Calculated properties

* Ca4Fe4P4CN3 (I4mm, #107): SevenNet-l3i5 (machine-learned potential) formation enthalpy -0.7 eV per atom
* Cd2Hg2SSe3 (P3m1, #156): MVS effective mass of electrons 0.12 m₀
* InAtBr2 (C2/m, #12): HSE06 calculated smallest direct gap 2.60 eV, calculated electronic band gap Eg with SOC included 1.73 eV, calculated smallest direct gap including spin–orbit coupling (SOC) 1.92 eV
* Sc2Pt2InGa3 (Cm, #8): r2SCAN elastic stiffness C46 0.4 GPa
* Zn4Se3S (I-42m, #121), temperature: 300, bands: hse06, carriers: electrons, doping: 19: r²SCAN's bands fitted to HSE06's (with spin-orbit coupling) Eg used (HSE06+SOC) 2.56 eV
* TiSnSe (P4/nmm, #129): HSE06 maximum magnitude of the atomic-sphere moment μ(Ti) 0.41 Bohr magnetons
* IrRh on amorphous SiO2: r²SCAN with HSE06 band edges (remark: a learned potential made the glass; doubtful) p-type SBH 4.529 eV
* MgP (P42/mnm), at 600 K: r2SCAN size of cubic forces relative to harmonic forces in per cent for classical thermal motion 28, percent 4-phonon contribution to τ⁻¹ of heat-carrying phonons 12, percentage of lattice thermal conductivity from wave-like tunnelling 3